Simulation summary

Within PBEsol on HSE06 bands with spin–orbit coupling, cubic BAs (under uniaxial strain of -0.8% in the [110] direction) is found to have an electron mobility at 300 K (mean over directions) of 1685 cm²/(V s), an electron mobility at 300 K (along the stress) of 1382 cm²/(V s), an electron mobility at 300 K (across the stress, on average) of 1837 cm²/(V s), a hole mobility at 300 K (mean over directions) of 3606 cm²/(V s), a hole mobility at 300 K (along the stress) of 5858 cm²/(V s) and a hole mobility at 300 K (across the stress, on average) of 2480 cm²/(V s). Within PBEsol on HSE06 bands with spin–orbit coupling, GaBP2 (P-4m2) (-0.8% uniaxial strain along [100]) is found to have an electron mobility at 300 K (mean over directions) of 1335 cm²/(V s) and an electron mobility at 300 K (across the stress, on average) of 1486 cm²/(V s).